crystal  symmetry  method  remark  result
tetragonal Bi2Co2VSc  I-42d, #122  r2SCAN  -  cell volume V (Z = 4) 437.8 Å³
tetragonal MoWNbTa  P4mm, #99  r2SCAN  -  cell volume V 66.84 Å³; number of formula units Z 1; volume per atom 16.71 Å³
monoclinic GaAuS2  Cc, #9  PET-MAD-S 1.6+D3(BJ) (machine-learned potential)  -  cell volume V (Z = 4) 336.7 Å³
PbSnHfTiO6  F-43m  MACE-MPA-0 (machine-learned potential)  -  cell volume V (Z = 4) 532.1 Å³
orthorhombic WVO5  Amm2, #38  r2SCAN  -  cell volume V 174.8 Å³; number of atoms in the cell 14
hexagonal Nb2YB6  P6/mmm, #191  PBEsol  -  cell volume V (Z = 1) 88.26 Å³
rhombohedral In6Te  R-3m, #166  r2SCAN  -  cell volume V (hexagonal axes, Z = 6) 1519 Å³
hexagonal ZrTiB4  P6/mmm, #191  mBEEF  -  cell volume V 55.81 Å³; number of formula units Z 1
orthorhombic Mo3TaTi2  Cmmm, #65  PBEsol  -  cell volume V 188.1 Å³; number of formula units Z 2
triclinic Ir7CuO17  P-1, #2  r2SCAN  -  cell volume V 527.0 Å³; number of formula units Z 2; volume per atom 10.54 Å³
orthorhombic Al2NiCo3Ir2  Pmmm, #47  r2SCAN  doubtful  cell volume V 99.65 Å³; number of formula units Z 1
Ca3GaAlSn2  Imm2  r2SCAN  -  cell volume V (Z = 2) 387.8 Å³
orthorhombic La3AsS6  Cmc21, #36  r2SCAN  -  cell volume V 1103 Å³; number of atoms in the cell 40; volume per atom 27.58 Å³
Ti2ZrTaW4Si4  Amm2  r2SCAN+SOC  -  cell volume V (24 atoms) 365.5 Å³
orthorhombic LaSi  Cmcm, #63  r2SCAN  -  cell volume V (16 atoms) 412.8 Å³
tetragonal Nb5S2  I4/mmm, #139  r2SCAN  -  cell volume V 245.6 Å³; number of formula units Z 2